According to r2SCAN, IrHg2F8 (space group C2/m, No. 12) has a me* (DOS) of 9.3 m_e, a conduction-band effective DOS at room temperature of 7.1e+20 cm^-3, an E(next same-spin CB) − E(lowest CB) of 0.46 eV, a ΔE from CBM to opposite-spin CBM of 0.43 eV, an effective mass of a hole (m*h) of 12 m_e and a mh* (DOS) of 8.3 m_e.
According to r2SCAN+rVV10, C11H18N4O5SZn (space group P-1) has a me* (DOS) of 4.2 m_e, a conduction-band effective DOS at room temperature of 2.2e+20 cm^-3, an energy separation to the next conduction band of 0.10 eV, an effective mass of a hole (m*h) of 7.1 m_e, a mh* (DOS) of 5.8 m_e and a NV (300 K) of 3.5e+20 cm^-3.
According to r2SCAN, NpLaBaO6 (space group P-31c, No. 163) has a me* (DOS) of 40 m_e, a conduction-band effective DOS at room temperature of 6.3e+21 cm^-3, an energy separation to the next conduction band of 0.00 eV, an effective mass of a hole (m*h) of 2.9 m_e, a mh* (DOS) of 5.2 m_e and a NV (300 K) of 3e+20 cm^-3.
At the r2SCAN level, BaMn2O8 (space group Fddd, No. 70) shows a me* (DOS) of 5.3 m_e, a conduction-band effective DOS at room temperature of 3e+20 cm^-3, an E(next same-spin CB) − E(lowest CB) of 0.00 eV, an effective mass of a hole (m*h) of 3.5 m_e, a mh* (DOS) of 5.3 m_e and a NV (300 K) of 3e+20 cm^-3.
At the r2SCAN level, GdPb2SbO6 (space group C2/m, No. 12) shows a me* (DOS) of 0.33 m_e, a conduction-band effective DOS at room temperature of 4.6e+18 cm^-3, an E(next same-spin CB) − E(lowest CB) of 1.14 eV, a ΔE from CBM to opposite-spin CBM of 0.03 eV, an effective mass of a hole (m*h) of 1.5 m_e and a mh* (DOS) of 2.5 m_e.
At the r2SCAN level, Sn3(P2O7)2 (space group P21/c) shows a me* (DOS) of 7.2 m_e, a conduction-band effective DOS at room temperature of 4.8e+20 cm^-3, an energy separation to the next conduction band of 0.00 eV, an effective mass of a hole (m*h) of 7.2 m_e, a mh* (DOS) of 7.7 m_e and a NV (300 K) of 5.4e+20 cm^-3.
At the r2SCAN level, BaAuSe2O6 (space group C2/c, No. 15) shows a me* (DOS) of 8.2 m_e, a conduction-band effective DOS at room temperature of 5.9e+20 cm^-3, an E(next same-spin CB) − E(lowest CB) of 0.00 eV, an effective mass of a hole (m*h) of 12 m_e, a mh* (DOS) of 11 m_e and a NV (300 K) of 9.8e+20 cm^-3.
According to r2SCAN+U+rVV10, MnTlAsI6 (space group P312, No. 149) has a me* (DOS) of 3.0 m_e, a conduction-band effective DOS at room temperature of 1.3e+20 cm^-3, an E(next same-spin CB) − E(lowest CB) of 0.00 eV, an effective mass of a hole (m*h) of 1.1 m_e, a mh* (DOS) of 2.1 m_e and a NV (300 K) of 7.6e+19 cm^-3.
At the r2SCAN level, Ba3Sr2Ca4Mg3Si6O24 (space group P3) shows a me* (DOS) of 0.43 m_e, a conduction-band effective DOS at room temperature of 7.2e+18 cm^-3, an energy separation to the next conduction band of 0.17 eV, an effective mass of a hole (m*h) of 14 m_e, a mh* (DOS) of 9.1 m_e and a NV (300 K) of 6.9e+20 cm^-3.
At the r2SCAN+U level, rubidium hexafluorocobaltate(III) (space group P-1, No. 2) shows a me* (DOS) of 24 m_e, a conduction-band effective DOS at room temperature of 2.9e+21 cm^-3, an E(next same-spin CB) − E(lowest CB) of 0.16 eV, a mh* (DOS) of 24 m_e, a NV (300 K) of 2.9e+21 cm^-3 and a ΔE to next VB (same spin) of 0.03 eV.
According to r2SCAN+rVV10, C22H26O4 (space group P-1, No. 2) has a me* (DOS) of 4.7 m_e, a conduction-band effective DOS at room temperature of 2.6e+20 cm^-3, an energy separation to the next conduction band of 0.02 eV, an effective mass of a hole (m*h) of 8.8 m_e, a mh* (DOS) of 7.0 m_e and a NV (300 K) of 4.7e+20 cm^-3.
According to r2SCAN+U, V2O4F (space group Cc, No. 9) has a me* (DOS) of 6.6 m_e, a conduction-band effective DOS at room temperature of 4.3e+20 cm^-3, an E(next same-spin CB) − E(lowest CB) of 0.01 eV, an effective mass of a hole (m*h) of 33 m_e, a mh* (DOS) of 16 m_e and a NV (300 K) of 1.6e+21 cm^-3.
According to r2SCAN+U, K2Zn4Mn2Si4O15 (space group Imm2) has a me* (DOS) of 0.45 m_e, a conduction-band effective DOS at room temperature of 7.5e+18 cm^-3, an E(next same-spin CB) − E(lowest CB) of 1.70 eV, an effective mass of a hole (m*h) of 17 m_e, a mh* (DOS) of 17 m_e and a NV (300 K) of 1.7e+21 cm^-3.
According to r2SCAN, AuAl5S8 (space group F-43m) has a me* (DOS) of 0.27 m_e, a conduction-band effective DOS at room temperature of 3.4e+18 cm^-3, an energy separation to the next conduction band of 0.25 eV, an effective mass of a hole (m*h) of 1.2 m_e, a mh* (DOS) of 6.9 m_e and a NV (300 K) of 4.5e+20 cm^-3.
At the r2SCAN level, BaTiN2 (space group P4/nmm) shows a me* (DOS) of 1.1 m_e, a conduction-band effective DOS at room temperature of 2.7e+19 cm^-3, an energy separation to the next conduction band of 0.78 eV, an effective mass of a hole (m*h) of 0.89 m_e, a mh* (DOS) of 5.1 m_e and a NV (300 K) of 2.9e+20 cm^-3.
At the r2SCAN+U level, MoLa3O6 (space group R-3, No. 148) shows a me* (DOS) of 4.2 m_e, a conduction-band effective DOS at room temperature of 2.1e+20 cm^-3, an E(next same-spin CB) − E(lowest CB) of 0.01 eV, an effective mass of a hole (m*h) of 8.9 m_e, a mh* (DOS) of 6.8 m_e and a NV (300 K) of 4.4e+20 cm^-3.
According to r2SCAN, Cu2LuO4 (space group I4_1/a, No. 88) has a me* (DOS) of 1.6 m_e, a conduction-band effective DOS at room temperature of 5.1e+19 cm^-3, an E(next same-spin CB) − E(lowest CB) of 0.49 eV, an effective mass of a hole (m*h) of 4.8 m_e, a mh* (DOS) of 7.8 m_e and a NV (300 K) of 5.5e+20 cm^-3.
According to r2SCAN+rVV10, VCuRb2Se4 (space group Fddd, No. 70) has a me* (DOS) of 4.5 m_e, a conduction-band effective DOS at room temperature of 2.4e+20 cm^-3, an energy separation to the next conduction band of 0.00 eV, an effective mass of a hole (m*h) of 1.8 m_e, a mh* (DOS) of 4.9 m_e and a NV (300 K) of 2.7e+20 cm^-3.
At the r2SCAN+U+rVV10 level, MnH2Cl4 (space group C2/m, No. 12) shows a me* (DOS) of 3.8 m_e, a conduction-band effective DOS at room temperature of 1.8e+20 cm^-3, an E(next same-spin CB) − E(lowest CB) of 0.57 eV, an effective mass of a hole (m*h) of 1.8 m_e, a mh* (DOS) of 5.8 m_e and a NV (300 K) of 3.5e+20 cm^-3.
At the r2SCAN+U+rVV10 level, VBiCsI6 (space group P312, No. 149) shows a me* (DOS) of 3.4 m_e, a conduction-band effective DOS at room temperature of 1.6e+20 cm^-3, an E(next same-spin CB) − E(lowest CB) of 0.02 eV, a ΔE from CBM to opposite-spin CBM of 0.01 eV, an effective mass of a hole (m*h) of 6.6 m_e and a mh* (DOS) of 4.8 m_e.
According to r2SCAN, TiRb2Si6O15 (space group Cc, No. 9) has a me* (DOS) of 21 m_e, a conduction-band effective DOS at room temperature of 2.4e+21 cm^-3, an energy separation to the next conduction band of 0.00 eV, an effective mass of a hole (m*h) of 10 m_e, a mh* (DOS) of 12 m_e and a NV (300 K) of 9.9e+20 cm^-3.
At the r2SCAN+rVV10 level, SrSeS2 (space group C2/c, No. 15) shows a me* (DOS) of 0.58 m_e, a conduction-band effective DOS at room temperature of 1.1e+19 cm^-3, an energy separation to the next conduction band of 0.17 eV, an effective mass of a hole (m*h) of 2.1 m_e, a mh* (DOS) of 5.0 m_e and a NV (300 K) of 2.8e+20 cm^-3.
According to r2SCAN, TlPbO5As (space group C2/c, No. 15) has a me* (DOS) of 3.9 m_e, a conduction-band effective DOS at room temperature of 1.9e+20 cm^-3, an energy separation to the next conduction band of 1.76 eV, an effective mass of a hole (m*h) of 3.2 m_e, a mh* (DOS) of 9.2 m_e and a NV (300 K) of 7e+20 cm^-3.
At the HSE06 with spin–orbit coupling level, Si7C (space group P-43m) shows a me* (DOS) of 0.22 m_e, a conduction-band effective DOS at room temperature of 2.6e+18 cm^-3, an effective mass of a hole (m*h) of 0.38 m_e, a mh* (DOS) of 0.69 m_e and a NV (300 K) of 1.4e+19 cm^-3.
At the r2SCAN level, InRhNbLi (space group F-43m, No. 216) shows a me* (DOS) of 0.93 m_e, a conduction-band effective DOS at room temperature of 2.2e+19 cm^-3, an energy separation to the next conduction band of 0.22 eV, an effective mass of a hole (m*h) of 0.34 m_e, a mh* (DOS) of 1.2 m_e and a NV (300 K) of 3.3e+19 cm^-3.
According to r2SCAN, ZnMgCs2F6 (space group R-3m, No. 166) has a me* (DOS) of 0.55 m_e, a conduction-band effective DOS at room temperature of 1e+19 cm^-3, an energy separation to the next conduction band of 1.45 eV, a mh* (DOS) of 39 m_e, a NV (300 K) of 6.1e+21 cm^-3 and an energy separation between the two highest valence bands of 0.00 eV.
At the r2SCAN+U level, FePm2LiO6 (space group R-3, No. 148) shows a me* (DOS) of 3.9 m_e, a conduction-band effective DOS at room temperature of 1.9e+20 cm^-3, an E(next same-spin CB) − E(lowest CB) of 0.11 eV, an effective mass of a hole (m*h) of 1.7 m_e, a mh* (DOS) of 2.2 m_e and a NV (300 K) of 8e+19 cm^-3.
According to r2SCAN, Cs2MgH4 (space group I4/mmm) has a me* (DOS) of 1.2 m_e, a conduction-band effective DOS at room temperature of 3.1e+19 cm^-3, an energy separation to the next conduction band of 1.15 eV, an effective mass of a hole (m*h) of 1.2 m_e, a mh* (DOS) of 3.7 m_e and a NV (300 K) of 1.8e+20 cm^-3.
According to r2SCAN+rVV10, Ga2Ag2TeSe3 (space group C2, No. 5) has a me* (DOS) of 0.098 m_e, a conduction-band effective DOS at room temperature of 7.7e+17 cm^-3, an energy separation to the next conduction band of 1.63 eV, an effective mass of a hole (m*h) of 0.48 m_e, a mh* (DOS) of 0.56 m_e and a NV (300 K) of 1.1e+19 cm^-3.
At the r2SCAN+rVV10 level, C4H2OS4 (space group P21/c) shows a me* (DOS) of 8.8 m_e, a conduction-band effective DOS at room temperature of 6.6e+20 cm^-3, an energy separation to the next conduction band of 0.00 eV, an effective mass of a hole (m*h) of 4.7 m_e, a mh* (DOS) of 5.5 m_e and a NV (300 K) of 3.2e+20 cm^-3.
According to r2SCAN+rVV10, Cu3Cs3As2 (space group R-3m, No. 166) has a me* (DOS) of 1.2 m_e, a conduction-band effective DOS at room temperature of 3.3e+19 cm^-3, an energy separation to the next conduction band of 0.00 eV, an effective mass of a hole (m*h) of 1.3 m_e, a mh* (DOS) of 3.2 m_e and a NV (300 K) of 1.5e+20 cm^-3.
At the r2SCAN level, RhSc3Na3O8 (space group R-3m, No. 166) shows a me* (DOS) of 8.6 m_e, a conduction-band effective DOS at room temperature of 6.3e+20 cm^-3, an E(next same-spin CB) − E(lowest CB) of 2.02 eV, an effective mass of a hole (m*h) of 4.3 m_e, a mh* (DOS) of 4.8 m_e and a NV (300 K) of 2.6e+20 cm^-3.